Computed values

## Zn2P2Se6 in P-1
r2SCAN+rVV10 results
total magnetic moment: 0.00 μB/formula unit

## Ni2LaH4 in Cmmm, No. 65
DFT (r2SCAN) results
total spin moment: 0.00 μB per formula unit

## HfN2 (hafnium dinitride) in I4/mcm, No. 140
DFT (r2SCAN) results
magnetic moment per formula unit: 0.00 μB

## Mn2SeTe in Cm, No. 8
hybrid DFT (HSE06) results
net magnetic moment: 0.00 μB/formula unit

## ZrCoSe in P4/nmm, No. 129
r2SCAN+rVV10 results
remark: the magnetic order is undecided
magnetic moment: 1.0 μB/formula unit

## rock salt cesium iodide
DFT (r2SCAN) results
total magnetization: 0.00 μB per formula unit

## tetragonal trirutile Ta2CrO6
DFT (r2SCAN) results
magnetic moment: 0.00 μB/formula unit

## Ir6FeRu in P4/mmm, No. 123
v2-sregTM results
magnetic moment: 0.00 μB/formula unit

## Bi3Ba4KO in I4/mcm, No. 140
hybrid DFT (HSE06) results
magnetic moment per formula unit: 0.00 μB

## Hg2Ag7 in P-3m1, No. 164
DFT (r2SCAN) results
total spin moment per formula unit: 0.00 μB

## Al6Ag2NiCo3 in I4mm, No. 107
DFT (PBEsol) results
remark: another spin order may be lower
magnetic moment: 0.82 μB per formula unit

## InMnBiO6 in P-31c, No. 163
r2SCAN+U results
magnetic moment: 0.00 μB/formula unit